DFT results

Calculations on monoclinic C38H32As2 (space group C2, monoclinic) with r2SCAN+rVV10 yield a V/N of 10.3 A^3/atom.